- O as an interstitial at the interface of Si0.5Ge0.5 on Ge(001), 1.55×10¹⁴ per cm²: r2SCAN (remark: the alloy is an ordered stand-in) impurity energy at the interface relative to the Ge interior -1.78 eV, energy to transfer the dopant from the Si0.5Ge0.5 interior to the interface 0.00 eV, relative solute energy in bulk Si0.5Ge0.5 (solute in bulk Ge taken as zero) -1.78 eV, change in the band offsets of Si0.5Ge0.5 relative to Ge 0.05 eV
- Mn substituting for Al or Ga at the Al0.5Ga0.5As/GaAs(001) interface, 1.56×10¹⁴/cm²: HSE06 energy to transfer the dopant from the GaAs interior to the interface 0.02 eV, energy to transfer the dopant from the Al0.5Ga0.5As interior to the interface -0.04 eV, dopant energy in bulk Al0.5Ga0.5As relative to bulk GaAs 0.06 eV
- Ti substituting for Ni at the NiSi0.5Ge0.5(10-1)/Si0.5Ge0.5(111) interface, 1.88×10¹⁴/cm²: HSE06 (remark: a lone dopant may differ; an idealized interface; the same calculation in r2SCAN failed its lab check) energy to transfer the dopant from the NiSi0.5Ge0.5 interior to the interface -1.23 eV, electron Schottky barrier height shift, doped minus undoped 0.21 eV
- NiSi(010)/Si(001), O interstitial at the interface, 0.84×10¹⁴/cm²: r2SCAN (remark: another sort of site lies lower; an idealized interface; this method failed its lab check) impurity energy at the interface relative to the Si interior -0.42 eV, energy to transfer the dopant from the NiSi interior to the interface -2.91 eV, electron Schottky barrier height shift, doped minus undoped -0.01 eV
- TiN(001)/InP(001) interface with Ga substituted for In, 1.43×10¹⁴/cm²: r2SCAN (remark: an idealized interface; this method failed its lab check on Si and Ge) energy to transfer the dopant from the InP interior to the interface -0.20 eV
- As in place of Si at the interface of C49-TiSi2(021) on Si(110), 1.19×10¹⁴ per cm²: r2SCAN (remark: the contact is strongly strained; the reference site may not be converged; an idealized interface; this method failed its lab check) impurity energy at the interface relative to the Si interior -1.12 eV, impurity segregation energy at the interface with respect to the C49-TiSi2 bulk -0.94 eV, E_bulk(impurity in C49-TiSi2) − E_bulk(impurity in Si) -0.18 eV
- Ni as an interstitial at the interface of SiO2 on Si(001), graded model, 0.42×10¹⁴ per cm²: r2SCAN (remark: an idealized interface; this method failed its lab check) impurity energy at the interface relative to the Si interior -0.19 eV, upward shift of the SiO2 band edges relative to silicon caused by the dopant 0.00 eV
- Te in place of Ge or Si at the interface of PtSi(110) on Si0.5Ge0.5(111), 1.25×10¹⁴ per cm²: r2SCAN (remark: a nearly equal site gives another shift; the reference site may not be converged; a lone dopant may differ; an idealized interface; this method failed its lab check) energy to transfer the dopant from the Si0.5Ge0.5 interior to the interface -1.85 eV, energy to transfer the dopant from the PtSi interior to the interface -2.45 eV, dopant energy in bulk PtSi relative to bulk Si0.5Ge0.5 0.60 eV